DFT results

When S₆Se₂Ta₃V [P3m1, #156] is calculated with rVV10, the ρ_calc is 6.407 g/cm³, the average distance from each atom to its closest neighbor is 2.497 Å, the a is 3.370 Å, the lattice parameter c is 24.87 Å and the ⟨d⟩ from the Ta site to its 6 NNs is 2.522 Å. We ran r²SCAN+U on AsFe₂MgO₄ [C2/c, #15] and found that its ρ_calc is 5.08 g/cm³. When amorphous Y/Hf-doped Ta₂O₅ (13 cation % Y and 11 cation % Hf) is calculated with r²SCAN+rVV10 (remark: a learned potential made the glass), the volumetric mass density is 7.561 g/cm³, the Young's modulus (Y) is 91.634 GPa, the mean coordination of the cations is 5.896, the average bond distance is 2.036 Å and the energy of formation ΔE_f is -3.195 eV/atom. We ran r2SCAN on amorphous iron-tungsten-boron (70 at.% Fe, 6 at.% W and 24 at.% B) (remark: a learned potential made the glass) and found that its density d is 8.31 g/cm³. We ran r²SCAN+rVV10 on Ge₂Se₄Ta [P1, #1] and found that its ρ_calc is 6.68 g/cm³, its decomposition energy ΔE_d (compound minus competing phases) is 76 meV/atom, its cohesive energy per atom is 4.36 eV/atom and its total density of states (TDOS) at E_F is 0.29 per eV per atom. We ran PBEsol on CuIIn₃₁P₃₁ [R3m, #160] and found that its ρ_calc is 4.80 g/cm³ and its decomposition energy ΔE_d (compound minus competing phases) is 18 meV/atom. When NiGa2Se4 [P-3m1] is calculated with r2SCAN, the ρ_calc is 5.24 g/cm³, the decomposition energy ΔE_d (compound minus competing phases) is -17 meV/atom and the cohesive energy per atom is 3.54 eV/atom. When AgPbSr [P6̄2m, #189] is calculated with r2SCAN, the ρ_calc is 7.877 g/cm³, the average distance from each atom to its closest neighbor is 3.148 Å, the a is 8.366 Å, the lattice parameter c is 4.202 Å and the ⟨d⟩ from the Pb site to its 12 NNs is 3.452 Å. When Hf₂In₂N₂Sc [R3̄m, #166] is calculated with r2SCAN, the ρ_calc is 9.58 g/cm³, the decomposition energy ΔE_d (compound minus competing phases) is 109 meV/atom, the cohesive energy per atom is 5.69 eV/atom and the total density of states (TDOS) at E_F is 0.37 per eV per atom. When inverse perovskite AlNTi₃ is calculated with r2SCAN, the ρ_calc is 4.41 g/cm³, the decomposition energy ΔE_d (compound minus competing phases) is 54 meV/atom, the cohesive energy per atom is 5.52 eV/atom and the total density of states (TDOS) at E_F is 0.78 per eV per atom. When N₂₀Sc₄Ti₁₅W [P4/m, #83] is calculated with r2SCAN, the ρ_calc is 5.75 g/cm³, the cohesive energy per atom is 6.63 eV/atom and the total density of states (TDOS) at E_F is 0.38 per eV per atom. We ran r²SCAN+rVV10 on HO₂Y [P2₁/m, #11] and found that its ρ_calc is 4.63 g/cm³, its decomposition energy ΔE_d (compound minus competing phases) is -26 meV/atom and its cohesive energy per atom is 6.01 eV/atom. When amorphous Co72B11Nb9Ta8 is calculated with r2SCAN (remark: a learned potential made the glass), the volumetric mass density is 9.673 g/cm³, the mean coordination number is 12.27, the average bond distance is 2.530 Å and the energy of formation ΔE_f is 0.020 eV/atom. We ran r²SCAN+rVV10 on As₂Te₃ [Pnma, #62] and found that its ρ_calc is 5.83 g/cm³, its decomposition energy ΔE_d (compound minus competing phases) is 19 meV/atom and its cohesive energy per atom is 2.71 eV/atom. Experimentally, As2Te3 (C2/m) has a cohesive energy of 2.64 eV per atom (heats of formation). Experimentally, As2Te3 (monoclinic, C2/m) has a density of 6.25 g/cm³. When amorphous ITZO (In:Zn:Sn = 61:30:9) is calculated with r²SCAN+rVV10 (remark: a learned potential made the glass), the density d is 6.59 g/cm³. When B₄Mn₂Nb [Immm, #71] is calculated with r2SCAN, the ρ_calc is 6.58 g/cm³, the decomposition energy ΔE_d (compound minus competing phases) is -9 meV/atom, the cohesive energy per atom is 5.98 eV/atom and the total density of states (TDOS) at E_F is 0.25 per eV per atom.